| crystal | symmetry | case | theory | remark | result |
|---|---|---|---|---|---|
| Pd(AsF6)2 | P-1 | - | r²SCAN+rVV10 | - | Weiss temperature θ_W -4.2 K |
| ordered Cs1.5Rb0.5AuP | Pm | - | DFT (PBEsol) | doubtful | one-third of the trace of the high-frequency dielectric tensor 7.376; static refractive index n(0) averaged over directions 2.716 |
| Ba2Mg4InSi3 | P-4m2 | - | r2SCAN meta-GGA | - | unscreened plasma frequency 3.51 eV; root-mean-square Fermi velocity 6.38 ×10⁵ m/s; ρλ 31.9 ×10⁻¹⁶ Ω m²; minimum plasma frequency 0.77 eV; maximum plasma frequency 4.27 eV; ρ × λ (best axis) 22.4 ×10⁻¹⁶ Ω m² |
| BaAgTaSe4 | P21/m | - | r²SCAN+rVV10 | - | minimum Ta–Se interatomic distance 2.38 Å; minimum Ag–Se interatomic distance 2.61 Å; minimum Ba–Se interatomic distance 3.26 Å |
| Zr2Hf2PtSe10 | P3m1 | +1.5% uniaxial strain along [11-20] | HSE06 hybrid DFT | - | calculated bandgap 0.6 eV |
| LaScPd2Zn2 | P-3m1 | - | r2SCAN meta-GGA | - | minimum Pd–Zn interatomic distance 2.56 Å; minimum Sc–Zn interatomic distance 2.91 Å; minimum La–Pd interatomic distance 3.31 Å |
| EuPt4B | P6/mmm | - | r2SCAN meta-GGA | - | g(E_F) 0.98 per eV per atom |
| Rb2VCl6 | Immm | - | r²SCAN+SOC | - | orbital moment per V atom (M ∥ a) -0.006 μB; orbital contribution to the V magnetic moment with spins oriented along the c axis -0.030 μB |
| Ge7Si25 | P1 | - | r2SCAN meta-GGA | signs depend on the cell's orientation | piezoelectric stress constant (e31) 0.00 C/m²; piezoelectric stress constant (e32) 0.00 C/m²; piezoelectric stress constant (e33) 0.00 C/m²; piezoelectric stress constant (e34) 0.00 C/m²; piezoelectric stress constant (e35) 0.00 C/m²; piezoelectric stress constant (e36) 0.00 C/m² |
| YbBi2O4I | P4/mmm | at 600 K | r2SCAN meta-GGA | - | median velocity of phonons carrying heat along the worst-conducting direction 1.5 km/s; median τ of heat-carrying phonons along the direction of lowest κ 21 ps |
| BaLaZr2O6 | P4/mmm | - | DFT (PBEsol) | - | formation energy from the elements -3.3 eV/atom |
| CrMn2Ni | P4/mmm | - | optPBE-vdW | doubtful | minimum optical phonon frequency ω_min at the Γ point (imaginary modes negative) 177.0 1/cm |
| ordered Ba0.25Ca0.75Zn | P4/mmm | - | r2SCAN meta-GGA | - | reflectivity (450 nm) 57 %; reflectivity (550 nm) 63 %; reflectivity (633 nm) 57 %; reflectivity (650 nm) 57 % |
| KTlInF7 | Amm2 | - | r2SCAN meta-GGA | - | electron band mass 0.50 m_0 |
| TaNb2C2 | R-3m | - | r2SCAN meta-GGA | - | optical absorption per unit volume of a small spherical particle in water between 400 and 700 nm 14 μm²/μm³; optical absorption per unit volume of a small spherical particle in water between 700 and 1350 nm 5.0 μm²/μm³ |
| potassium metaantimonate | R-3 | - | r2SCAN meta-GGA | - | averaged K self-IFC 55 N/m; averaged Sb self-IFC 572 N/m; averaged O self-IFC 223 N/m |